Simulation summary

NiNb4 [Fmmm, No. 69] was studied in PET-OMat-S (machine-learned potential), where its volume equals 16.8 Å³/atom.

Migration of the Ba vacancy in Ba5Sb3F [I4/mcm, No. 140] (ion charge: 2, path: the easiest that leads in all three directions) was studied in r2SCAN+rVV10 on a learned potential's paths, where its migration barrier in all three directions equals 0.74 eV.

PtPdBa6 [P-31c, No. 163] was studied in DFT (r2SCAN), where its shear modulus equals 7.8 GPa, its Young's modulus equals 19.7 GPa, its Poisson ratio equals 0.26, its density equals 4.66 g/cm³, its hydrostatic bulk modulus equals 13.9 GPa and its universal anisotropy index equals 0.17.

InCu2Pt6 [P4_2/mnm, No. 136] was studied in DFT (r2SCAN), where its electrons per atom (filled shells, Pt 5d) equals 9.0, its band centre from the Fermi level (filled shells, Pt 5d) equals -3.27 eV, its electrons per atom (filled shells, Cu 3d) equals 9.7, its band centre from the Fermi level (filled shells, Cu 3d) equals -2.46 eV, its electrons per atom (filled shells, In 5s) equals 1.1 and its band centre from the Fermi level (filled shells, In 5s) equals -7.17 eV.